Calculated properties

formula & space group & functional & conventional cell volume [Å³] & number of formula units Z & volume per atom [Å³] \\
\hline
magnesium cadmium mercury sulfide MgCdHgS$_{3}$ & P3m1 & DFT-PBEsol & 145.5 & 1 & 24.25 \\